Compound, Space group, System, Theory, Remark, Result
Bi2 O4 Sr1, C2/m, hole-type charge carriers, r²SCAN + spin-orbit coupling, -, Seebeck coefficient S at T = 900 K and doping concentration 1e+18 cm⁻³ 786 uV/K; Seebeck coefficient S at T = 900 K and doping concentration 1e+19 cm⁻³ 588 uV/K; Seebeck coefficient S at T = 900 K and doping concentration 1e+20 cm⁻³ 389 uV/K; Seebeck coefficient S at T = 900 K and doping concentration 1e+21 cm⁻³ 191 uV/K
Ba3(PO4)2, R-3m, holes, r²SCAN + spin-orbit coupling, -, Seebeck coefficient S at T = 900 K and doping concentration 1e+18 cm⁻³ 835 uV/K; Seebeck coefficient S at T = 900 K and doping concentration 1e+19 cm⁻³ 637 uV/K; Seebeck coefficient S at T = 900 K and doping concentration 1e+20 cm⁻³ 438 uV/K; Seebeck coefficient S at T = 900 K and doping concentration 1e+21 cm⁻³ 242 uV/K
F2 O6 P2 Zr1, P3̄m1, hole-type charge carriers, r²SCAN + spin-orbit coupling, -, Seebeck coefficient S at T = 900 K and doping concentration 1e+18 cm⁻³ 753 uV/K; Seebeck coefficient S at T = 900 K and doping concentration 1e+19 cm⁻³ 555 uV/K; Seebeck coefficient S at T = 900 K and doping concentration 1e+20 cm⁻³ 356 uV/K; Seebeck coefficient S at T = 900 K and doping concentration 1e+21 cm⁻³ 160 uV/K
K₂Mg(H₂P₂O₇)₂·2H₂O, P1̄, n-type carriers, r²SCAN + spin-orbit coupling, -, Seebeck coefficient S at T = 900 K and doping concentration 1e+18 cm⁻³ -554 uV/K; Seebeck coefficient S at T = 900 K and doping concentration 1e+19 cm⁻³ -357 uV/K; Seebeck coefficient S at T = 900 K and doping concentration 1e+20 cm⁻³ -172 uV/K
chalcopyrite silver aluminum selenide, I4̄2d, n-type carriers, r²SCAN + spin-orbit coupling, -, Seebeck coefficient S at T = 900 K and doping concentration 1e+18 cm⁻³ -411 uV/K; Seebeck coefficient S at T = 900 K and doping concentration 1e+19 cm⁻³ -221 uV/K; Seebeck coefficient S at T = 900 K and doping concentration 1e+20 cm⁻³ -79 uV/K
Ruddlesden-Popper strontium orthotitanate, I4/mmm, n-type carriers, r²SCAN + spin-orbit coupling, -, Seebeck coefficient S at T = 900 K and doping concentration 1e+18 cm⁻³ -640 uV/K; Seebeck coefficient S at T = 900 K and doping concentration 1e+19 cm⁻³ -441 uV/K; Seebeck coefficient S at T = 900 K and doping concentration 1e+20 cm⁻³ -243 uV/K; Seebeck coefficient S at T = 900 K and doping concentration 1e+21 cm⁻³ -64 uV/K
Bi1 F6 In1, R3̄, hole-type charge carriers, r²SCAN + spin-orbit coupling, -, Seebeck coefficient S at T = 900 K and doping concentration 1e+18 cm⁻³ 792 uV/K; Seebeck coefficient S at T = 900 K and doping concentration 1e+19 cm⁻³ 594 uV/K; Seebeck coefficient S at T = 900 K and doping concentration 1e+20 cm⁻³ 396 uV/K; Seebeck coefficient S at T = 900 K and doping concentration 1e+21 cm⁻³ 196 uV/K
As4 Be1 Sn2 Zn1, I4̄, hole-type charge carriers, HSE06 + spin-orbit coupling, -, Seebeck coefficient S at T = 900 K and doping concentration 1e+18 cm⁻³ 604 uV/K; Seebeck coefficient S at T = 900 K and doping concentration 1e+19 cm⁻³ 411 uV/K; Seebeck coefficient S at T = 900 K and doping concentration 1e+20 cm⁻³ 229 uV/K; Seebeck coefficient S at T = 900 K and doping concentration 1e+21 cm⁻³ 99 uV/K
H4 Mg1 Rb2, Pnma, n-type carriers, r²SCAN + spin-orbit coupling, -, Seebeck coefficient S at T = 900 K and doping concentration 1e+18 cm⁻³ -690 uV/K; Seebeck coefficient S at T = 900 K and doping concentration 1e+19 cm⁻³ -491 uV/K; Seebeck coefficient S at T = 900 K and doping concentration 1e+20 cm⁻³ -294 uV/K; Seebeck coefficient S at T = 900 K and doping concentration 1e+21 cm⁻³ -112 uV/K
Ag1 Cd2 Ga1 Se4, Pm, hole-type charge carriers, r²SCAN + spin-orbit coupling, "The undoped crystal's own electrons and holes change the coefficient by 10 μV/K or more up to 10²⁰ per cm³ at 300 K, up to 10²⁰ at 600 K and up to 10²⁰ at 900 K, and the second set's often at heavier doping and lower temperature too. Those values, of which some even have their sign reversed, hang on the gap, and on giving electrons and holes the same relaxation time. r2SCAN usually makes a gap too narrow. HSE06 gives these bands a gap of 0.02 eV", Seebeck coefficient S at T = 900 K and doping concentration 1e+18 cm⁻³ -13 uV/K; Seebeck coefficient S at T = 900 K and doping concentration 1e+19 cm⁻³ -9 uV/K; Seebeck coefficient S at T = 900 K and doping concentration 1e+20 cm⁻³ 30 uV/K; Seebeck coefficient S at T = 900 K and doping concentration 1e+21 cm⁻³ 66 uV/K
Rb2NaRhF6, Fm-3m, electrons, HSE06 + spin-orbit coupling, -, Seebeck coefficient S at T = 900 K and doping concentration 1e+18 cm⁻³ -791 uV/K; Seebeck coefficient S at T = 900 K and doping concentration 1e+19 cm⁻³ -593 uV/K; Seebeck coefficient S at T = 900 K and doping concentration 1e+20 cm⁻³ -394 uV/K; Seebeck coefficient S at T = 900 K and doping concentration 1e+21 cm⁻³ -197 uV/K
B2 ScRh, Pm-3m, holes, r²SCAN + spin-orbit coupling, "The undoped crystal's own electrons and holes change the coefficient by 10 μV/K or more up to 10²¹ per cm³ at 300 K, up to 10²¹ at 600 K and up to 10²¹ at 900 K, and the second set's often at heavier doping and lower temperature too. Those values, of which some even have their sign reversed, hang on the overlap, and on giving electrons and holes the same relaxation time", Seebeck coefficient S at T = 900 K and doping concentration 1e+18 cm⁻³ -8 uV/K; Seebeck coefficient S at T = 900 K and doping concentration 1e+19 cm⁻³ -8 uV/K; Seebeck coefficient S at T = 900 K and doping concentration 1e+20 cm⁻³ -8 uV/K; Seebeck coefficient S at T = 900 K and doping concentration 1e+21 cm⁻³ -1 uV/K
Bi3 In5 S12, C2/m, hole-type charge carriers, HSE06 + spin-orbit coupling, -, Seebeck coefficient S at T = 900 K and doping concentration 1e+18 cm⁻³ 726 uV/K; Seebeck coefficient S at T = 900 K and doping concentration 1e+19 cm⁻³ 527 uV/K; Seebeck coefficient S at T = 900 K and doping concentration 1e+20 cm⁻³ 329 uV/K; Seebeck coefficient S at T = 900 K and doping concentration 1e+21 cm⁻³ 136 uV/K
Ag2Bi2O2SeS, P4mm, holes, HSE06 + spin-orbit coupling, -, Seebeck coefficient S at T = 900 K and doping concentration 1e+18 cm⁻³ 534 uV/K; Seebeck coefficient S at T = 900 K and doping concentration 1e+19 cm⁻³ 536 uV/K; Seebeck coefficient S at T = 900 K and doping concentration 1e+20 cm⁻³ 344 uV/K; Seebeck coefficient S at T = 900 K and doping concentration 1e+21 cm⁻³ 167 uV/K
Ba4 F2 O3, C2/m, hole-type charge carriers, r²SCAN + spin-orbit coupling, "The holes are so heavy that they may hop rather than move in bands, which the calculation assumes", Seebeck coefficient S at T = 900 K and doping concentration 1e+18 cm⁻³ 795 uV/K; Seebeck coefficient S at T = 900 K and doping concentration 1e+19 cm⁻³ 596 uV/K; Seebeck coefficient S at T = 900 K and doping concentration 1e+20 cm⁻³ 398 uV/K; Seebeck coefficient S at T = 900 K and doping concentration 1e+21 cm⁻³ 198 uV/K
calcium magnesium oxide, Pnma, hole-type charge carriers, r²SCAN + spin-orbit coupling, -, Seebeck coefficient S at T = 900 K and doping concentration 1e+18 cm⁻³ 800 uV/K; Seebeck coefficient S at T = 900 K and doping concentration 1e+19 cm⁻³ 601 uV/K; Seebeck coefficient S at T = 900 K and doping concentration 1e+20 cm⁻³ 403 uV/K; Seebeck coefficient S at T = 900 K and doping concentration 1e+21 cm⁻³ 207 uV/K
CsNa2BO3, Pmmn, holes, HSE06 + spin-orbit coupling, -, Seebeck coefficient S at T = 900 K and doping concentration 1e+18 cm⁻³ 827 uV/K; Seebeck coefficient S at T = 900 K and doping concentration 1e+19 cm⁻³ 628 uV/K; Seebeck coefficient S at T = 900 K and doping concentration 1e+20 cm⁻³ 430 uV/K; Seebeck coefficient S at T = 900 K and doping concentration 1e+21 cm⁻³ 230 uV/K
Ga3 O7 Sr1 Y1, Cmm2, n-type carriers, HSE06 + spin-orbit coupling, -, Seebeck coefficient S at T = 900 K and doping concentration 1e+18 cm⁻³ -518 uV/K; Seebeck coefficient S at T = 900 K and doping concentration 1e+19 cm⁻³ -322 uV/K; Seebeck coefficient S at T = 900 K and doping concentration 1e+20 cm⁻³ -143 uV/K
Cl1 O4 Pb1 Re1, Pmn2₁, n-type carriers, r²SCAN + spin-orbit coupling, -, Seebeck coefficient S at T = 900 K and doping concentration 1e+18 cm⁻³ -785 uV/K; Seebeck coefficient S at T = 900 K and doping concentration 1e+19 cm⁻³ -586 uV/K; Seebeck coefficient S at T = 900 K and doping concentration 1e+20 cm⁻³ -388 uV/K; Seebeck coefficient S at T = 900 K and doping concentration 1e+21 cm⁻³ -187 uV/K
gunningite (ZnSO₄·H₂O), -, n-type carriers, HSE06 + spin-orbit coupling, -, Seebeck coefficient S at T = 900 K and doping concentration 1e+18 cm⁻³ -546 uV/K; Seebeck coefficient S at T = 900 K and doping concentration 1e+19 cm⁻³ -350 uV/K; Seebeck coefficient S at T = 900 K and doping concentration 1e+20 cm⁻³ -166 uV/K
ordered MgTe₀.₅S₀.₅, I4̄2d, hole-type charge carriers, r²SCAN + spin-orbit coupling, -, Seebeck coefficient S at T = 900 K and doping concentration 1e+18 cm⁻³ 810 uV/K; Seebeck coefficient S at T = 900 K and doping concentration 1e+19 cm⁻³ 612 uV/K; Seebeck coefficient S at T = 900 K and doping concentration 1e+20 cm⁻³ 414 uV/K; Seebeck coefficient S at T = 900 K and doping concentration 1e+21 cm⁻³ 218 uV/K
anti-K2NiF4-type Ca₄As₂O, -, hole-type charge carriers, HSE06 + spin-orbit coupling, -, Seebeck coefficient S at T = 900 K and doping concentration 1e+18 cm⁻³ 647 uV/K; Seebeck coefficient S at T = 900 K and doping concentration 1e+19 cm⁻³ 449 uV/K; Seebeck coefficient S at T = 900 K and doping concentration 1e+20 cm⁻³ 259 uV/K; Seebeck coefficient S at T = 900 K and doping concentration 1e+21 cm⁻³ 114 uV/K
ordered Sc₀.₂₅Al₀.₇₅N, Cm, hole-type charge carriers, r²SCAN + spin-orbit coupling, -, Seebeck coefficient S at T = 900 K and doping concentration 1e+18 cm⁻³ 868 uV/K; Seebeck coefficient S at T = 900 K and doping concentration 1e+19 cm⁻³ 670 uV/K; Seebeck coefficient S at T = 900 K and doping concentration 1e+20 cm⁻³ 472 uV/K; Seebeck coefficient S at T = 900 K and doping concentration 1e+21 cm⁻³ 274 uV/K
Ca1 Ge1 O5 Zr1, P1̄, n-type carriers, HSE06 + spin-orbit coupling, -, Seebeck coefficient S at T = 900 K and doping concentration 1e+18 cm⁻³ -561 uV/K; Seebeck coefficient S at T = 900 K and doping concentration 1e+19 cm⁻³ -364 uV/K; Seebeck coefficient S at T = 900 K and doping concentration 1e+20 cm⁻³ -179 uV/K; Seebeck coefficient S at T = 900 K and doping concentration 1e+21 cm⁻³ -58 uV/K